Calculated properties

- AgAu2InO6Sc2 in C2/m: r2SCAN unit cell volume (Z = 2) 339.1 Å³
- LiCd2GaTe4 in I-42m: r2SCAN unit cell volume 522.7 Å³, number of atoms in the cell 16
- Ga4N3P in P-43m: r2SCAN unit cell volume (Z = 1) 106.9 Å³
- Al2Cu in P-3m1: EAM (force field) (remark: doubtful: it relaxed to a cell whose proportions differ from the given one's by over 8%) unit cell volume 45.46 Å³, number of formula units Z 1
- CdPbSeTe in P3m1: PET-OMat-S (machine-learned potential) unit cell volume 304.3 Å³, number of atoms in the cell 8
- Sr3Rh4Bi4 in I-43m: r2SCAN+rVV10 unit cell volume 566.3 Å³, number of atoms in the cell 22
- GeMo2Si7W2 in P4mm: PET-MAD-S 1.6 (machine-learned potential) unit cell volume 162.2 Å³, number of atoms in the cell 12
- BiSbAlS4Br in Cm: HSE06+D3(BJ) unit cell volume (Z = 2) 351.8 Å³
- AgAl3 in Cmmm: EAM (force field) unit cell volume (8 atoms) 133.2 Å³
- Be3MgS3Se in R3m: PET-OMat-S (machine-learned potential) unit cell volume (hexagonal axes, 24 atoms) 411.1 Å³
- MoN5Zr3 in Cm: r2SCAN unit cell volume 421.9 Å³, number of atoms in the cell 36
- In3NaP4Sr in P-43m: PET-OMAD-S+D3(BJ) (machine-learned potential) unit cell volume 236.4 Å³, number of formula units Z 1